PrRhC2 in Amm2, orthorhombic was studied in r2SCAN + spin-orbit coupling (remark: The undoped crystal's own electrons and holes change the coefficient by 10 μV/K or more up to 10²¹ per cm³ at 300 K, up to 10²¹ at 600 K and up to 10²¹ at 900 K, and the second set's often at heavier doping and lower temperature too. Those values, of which some even have their sign reversed, hang on the overlap, and on giving electrons and holes the same relaxation time. r2SCAN can close a real gap), where its conductivity-to-relaxation-time ratio (undoped, c direction, 300 K) equals 86 ×10¹⁸ per Ω m s, its conductivity-to-relaxation-time ratio (undoped, c direction, 600 K) equals 87 ×10¹⁸ per Ω m s and its conductivity-to-relaxation-time ratio (undoped, c direction, 900 K) equals 90 ×10¹⁸ per Ω m s.

CrB-type NbB in Cmcm was studied in HSE06 + spin-orbit coupling, where its σ/τ (undoped, 300 K) equals 500 ×10¹⁸ per Ω m s, its σ/τ (undoped, 600 K) equals 490 ×10¹⁸ per Ω m s and its σ/τ (undoped, 900 K) equals 490 ×10¹⁸ per Ω m s.

1T-titanium disulfide in P-3m1, trigonal was studied in r2SCAN + spin-orbit coupling (remark: The undoped crystal's own electrons and holes change the coefficient by 10 μV/K or more up to 10¹⁹ per cm³ at 300 K, up to 10²⁰ at 600 K and up to 10²⁰ at 900 K, and the second set's often at heavier doping and lower temperature too. Those values hang on the gap, and on giving electrons and holes the same relaxation time. r2SCAN usually makes a gap too narrow. HSE06 gives these bands a gap of 0.57 eV), where its σ/τ (undoped, 300 K) equals 0.44 ×10¹⁸ per Ω m s, its σ/τ (undoped, 600 K) equals 3.6 ×10¹⁸ per Ω m s and its σ/τ (undoped, 900 K) equals 10 ×10¹⁸ per Ω m s.

Within r2SCAN + spin-orbit coupling, strontium trisulfide in Aea2, orthorhombic is found to have a σ/τ (undoped, 900 K) of 0.0026 ×10¹⁸ per Ω m s.

K3BAs2 in C2/c, monoclinic was studied in r2SCAN + spin-orbit coupling, where its σ/τ (undoped, 900 K) equals 0.00012 ×10¹⁸ per Ω m s.

ordered AlSb0.5P0.5 in P-4m2, tetragonal was studied in HSE06 + spin-orbit coupling, where its relaxation-time-normalized electrical conductivity of the undoped crystal parallel to the a axis at 600 K equals 0.00013 ×10¹⁸ per Ω m s, its relaxation-time-normalized electrical conductivity of the undoped crystal parallel to the a axis at 900 K equals 0.0079 ×10¹⁸ per Ω m s, its conductivity-to-relaxation-time ratio (undoped, c direction, 600 K) equals 0.00012 ×10¹⁸ per Ω m s and its conductivity-to-relaxation-time ratio (undoped, c direction, 900 K) equals 0.0072 ×10¹⁸ per Ω m s.

Within r2SCAN + spin-orbit coupling, BaAl2Te4 in Cccm, orthorhombic is found to have a relaxation-time-normalized electrical conductivity of the undoped crystal parallel to the a axis at 900 K of 0.00012 ×10¹⁸ per Ω m s, an undoped electrical conductivity over relaxation time along the b axis at 900 K of 9.5e-05 ×10¹⁸ per Ω m s and a conductivity-to-relaxation-time ratio (undoped, c direction, 900 K) of 9.6e-05 ×10¹⁸ per Ω m s.

Within HSE06 + spin-orbit coupling, Ag2CdSnTe2Se2 in Fmm2, orthorhombic is found to have a σ/τ (undoped, 300 K) of 0.00099 ×10¹⁸ per Ω m s, a σ/τ (undoped, 600 K) of 0.085 ×10¹⁸ per Ω m s and a σ/τ (undoped, 900 K) of 0.49 ×10¹⁸ per Ω m s.

TlAgI2 in I4/mcm, tetragonal was studied in HSE06 + spin-orbit coupling, where its relaxation-time-normalized electrical conductivity of the undoped crystal parallel to the a axis at 900 K equals 7.4e-05 ×10¹⁸ per Ω m s and its conductivity-to-relaxation-time ratio (undoped, c direction, 900 K) equals 0.00013 ×10¹⁸ per Ω m s.

Within HSE06 + spin-orbit coupling, Ba3ScTe5 in P63/mcm, hexagonal is found to have a σ/τ (undoped, 300 K) of 150 ×10¹⁸ per Ω m s, a σ/τ (undoped, 600 K) of 150 ×10¹⁸ per Ω m s and a σ/τ (undoped, 900 K) of 150 ×10¹⁸ per Ω m s.

Within HSE06 + spin-orbit coupling, pyrite platinum diphosphide is found to have a σ/τ (undoped, 900 K) of 0.00075 ×10¹⁸ per Ω m s.

Ag2CdSnS4 in Pmn21 was studied in r2SCAN + spin-orbit coupling (remark: The undoped crystal's own electrons and holes change the coefficient by 10 μV/K or more up to 10¹⁹ per cm³ at 900 K, and the second set's often at heavier doping and lower temperature too. Those values hang on the gap, and on giving electrons and holes the same relaxation time. r2SCAN usually makes a gap too narrow. HSE06 gives these bands a gap of 1.41 eV), where its relaxation-time-normalized electrical conductivity of the undoped crystal parallel to the a axis at 600 K equals 0.0035 ×10¹⁸ per Ω m s, its relaxation-time-normalized electrical conductivity of the undoped crystal parallel to the a axis at 900 K equals 0.071 ×10¹⁸ per Ω m s, its undoped electrical conductivity over relaxation time along the b axis at 600 K equals 0.0026 ×10¹⁸ per Ω m s, its undoped electrical conductivity over relaxation time along the b axis at 900 K equals 0.055 ×10¹⁸ per Ω m s, its conductivity-to-relaxation-time ratio (undoped, c direction, 600 K) equals 0.0030 ×10¹⁸ per Ω m s and its conductivity-to-relaxation-time ratio (undoped, c direction, 900 K) equals 0.064 ×10¹⁸ per Ω m s.